DFT results

Crystal & Space group & Functional & Remark & Result \\
\hline
LaPI & C2/m & r2SCAN+rVV10 & - & unit cell volume (12 atoms) 423.0 Å³ \\
2H-silver aluminum oxide & - & r2SCAN & - & conventional cell volume (8 atoms) 88.08 Å³; volume per atom 11.01 Å³ \\
Cu3AgBi2O6 & P2_1/c & SevenNet-0 (machine-learned potential) & - & cell volume 341.2 Å³; number of atoms in the cell 24 \\
Mo6AlGe & Pm-3 & LDA & - & volume of the unit cell (Z = 1) 116.1 Å³ \\
Ba2Pd4Sn3Bi & P-4m2 & PET-OMat-S (machine-learned potential) & - & unit cell volume (10 atoms) 257.2 Å³ \\
Cd2Hg8Se3STe6 & Pm & r2SCAN & - & volume of the unit cell 654.7 Å³; number of formula units Z 1 \\
alpha-titanium & P6_3/mmc & r2SCAN & - & unit cell volume (2 atoms) 34.61 Å³ \\
Ti4Cd3 & P6/mmm & r2SCAN+D3(BJ) & doubtful & unit cell volume (Z = 1) 128.0 Å³ \\
FrKS & P4/nmm & r2SCAN+rVV10 & - & cell volume (Z = 2) 215.9 Å³; volume per atom 35.99 Å³ \\
TaNbPt14 & P-1 & r2SCAN & - & volume of the unit cell (16 atoms) 247.4 Å³ \\
ScAlN2 & P4/mmm & WC & - & conventional cell volume 39.84 Å³; number of formula units Z 1 \\
Hf4ZrN4 & I4/m & r2SCAN & - & volume of the conventional unit cell (Z = 2) 233.3 Å³ \\
Li2CuSn & F-43m & PBEsol & - & unit cell volume (Z = 4) 240.1 Å³ \\
Hf3NiGe2 & Pnma & PBEsol & - & volume of the unit cell (Z = 4) 415.2 Å³; volume per atom 17.30 Å³ \\
Zr3Cr2Mn7 & R-3m & r2SCAN & - & unit cell volume (hexagonal axes, 36 atoms) 579.2 Å³ \\
gadolinium pyrosilicate & P2_1/c & PBEsol & - & conventional cell volume 290.6 Å³; number of formula units Z 2 \\
VMo5 & Cmmm & LDA & - & unit-cell volume (12 atoms) 175.7 Å³ \\
ZrGeO4 & I41/a & PBEsol & - & unit-cell volume 249.7 Å³; number of formula units Z 4 \\
Rb2GeF6 & P-3m1 & PBE & - & unit cell volume 154.2 Å³; number of formula units Z 1; volume per atom 17.13 Å³ \\
IrRhCoCu & P3m1 & r2SCAN & - & cell volume 51.84 Å³; number of formula units Z 1; volume per atom 12.96 Å³ \\
Ba2HBr2F & P-4m2 & r2SCAN+rVV10 & - & unit cell volume 149.0 Å³; number of formula units Z 1 \\
YBi2TaO7 & Imma & r2SCAN & - & conventional cell volume (44 atoms) 630.5 Å³ \\
TaBe4C3 & R-3m & r2SCAN+rVV10 & - & unit cell volume (hexagonal axes, 24 atoms) 188.4 Å³ \\
WVO4 & Cmmm & PET-OMat-S (machine-learned potential) & doubtful: it relaxed to a cell whose proportions differ from the given one's by over 8% & cell volume (Z = 2) 137.6 Å³ \\